Simulation summary

(11-20) ordered BeHg<sub>0.5</sub>Zn<sub>0.5</sub>Te<sub>2</sub> surface (P3m1), 8.3 Å thick film; hybrid DFT (HSE06); surface electron affinity χ 3.25 eV
(110) ordered CuAlSe<sub>1.5</sub>S<sub>0.5</sub> surface (C2), Cu-terminated, with Se beneath, from the bulk band edges; DFT (r2SCAN); surface electron affinity χ 3.56 eV